Simulation summary

We ran r²SCAN on MgSeO3·2H2O (P21/c) (at 300 K) and found that its frequency at 50% cumulative lattice thermal conductivity is 60 cm^-1 and its frequency at 90% cumulative lattice thermal conductivity is 134 cm^-1.
When TiP2S8 (#118) (at a temperature of 600 K) is calculated with r²SCAN+rVV10, the frequency at 50% cumulative lattice thermal conductivity is 39 cm^-1 and the frequency at 90% cumulative lattice thermal conductivity is 82 cm^-1.
When BaSrMgAsP (#36) (at a temperature of 600 K) is calculated with r²SCAN+rVV10, the frequency at 50% cumulative lattice thermal conductivity is 41 cm^-1 and the frequency at 90% cumulative lattice thermal conductivity is 130 cm^-1.
When HfSi2O6 (#15) (at a temperature of 300 K) is calculated with r²SCAN, the frequency at 50% cumulative lattice thermal conductivity is 67 cm^-1 and the frequency at 90% cumulative lattice thermal conductivity is 246 cm^-1.
We ran r²SCAN on G-lanthanum disilicate (#14) (at a temperature of 600 K) and found that its frequency at 50% cumulative lattice thermal conductivity is 53 cm^-1 and its frequency at 90% cumulative lattice thermal conductivity is 496 cm^-1.
When Cu2Sb-type MnAlGe (P4/nmm) (at 300 K) is calculated with r²SCAN, the frequency at 50% cumulative lattice thermal conductivity is 81 cm^-1 and the frequency at 90% cumulative lattice thermal conductivity is 209 cm^-1.
When ZrAuIn (#216) (at a temperature of 600 K) is calculated with r²SCAN, the frequency at 50% cumulative lattice thermal conductivity is 53 cm^-1 and the frequency at 90% cumulative lattice thermal conductivity is 125 cm^-1.
When MnCrSnO6 (#102) (at a temperature of 300 K) is calculated with r²SCAN+U, the frequency at 50% cumulative lattice thermal conductivity is 89 cm^-1 and the frequency at 90% cumulative lattice thermal conductivity is 244 cm^-1.
We ran r²SCAN on SrNb2O4 (#57) (at a temperature of 600 K) and found that its frequency at 50% cumulative lattice thermal conductivity is 153 cm^-1 and its frequency at 90% cumulative lattice thermal conductivity is 293 cm^-1.
We ran r²SCAN on ScIn3S6 (P21/m) (at 300 K) and found that its frequency at 50% cumulative lattice thermal conductivity is 39 cm^-1 and its frequency at 90% cumulative lattice thermal conductivity is 127 cm^-1.
When CsCl-type cobalt monosilicide (#221) (at a temperature of 300 K) is calculated with r²SCAN (remark: These force constants put the top of the spectrum at 397 cm⁻¹, where frozen waves give 421, so the fit is doubtful), the frequency at 50% cumulative lattice thermal conductivity is 153 cm^-1 and the frequency at 90% cumulative lattice thermal conductivity is 241 cm^-1.
When Lu2MnS4 (#227) (at a temperature of 300 K) is calculated with r²SCAN, the frequency at 50% cumulative lattice thermal conductivity is 29 cm^-1 and the frequency at 90% cumulative lattice thermal conductivity is 81 cm^-1.
We ran r²SCAN on LaBiO3 (#62) (at a temperature of 300 K) and found that its frequency at 50% cumulative lattice thermal conductivity is 49 cm^-1 and its frequency at 90% cumulative lattice thermal conductivity is 183 cm^-1.
When strontium copper oxychloride (Sr2CuO2Cl2) (#139) (at a temperature of 600 K) is calculated with r²SCAN, the frequency at 50% cumulative lattice thermal conductivity is 81 cm^-1 and the frequency at 90% cumulative lattice thermal conductivity is 266 cm^-1.
When BaAl2TeO6 (#15) (at a temperature of 600 K) is calculated with r²SCAN, the frequency at 50% cumulative lattice thermal conductivity is 55 cm^-1 and the frequency at 90% cumulative lattice thermal conductivity is 323 cm^-1.
When YPaS4 (C2/m) (at 600 K) is calculated with r²SCAN+rVV10, the frequency at 50% cumulative lattice thermal conductivity is 42 cm^-1 and the frequency at 90% cumulative lattice thermal conductivity is 124 cm^-1.
When CuGeAsS (#160) (at a temperature of 600 K) is calculated with r²SCAN, the frequency at 50% cumulative lattice thermal conductivity is 44 cm^-1 and the frequency at 90% cumulative lattice thermal conductivity is 101 cm^-1.
We ran r²SCAN on Y3O2F5 (#62) (at a temperature of 300 K) and found that its frequency at 50% cumulative lattice thermal conductivity is 68 cm^-1 and its frequency at 90% cumulative lattice thermal conductivity is 183 cm^-1.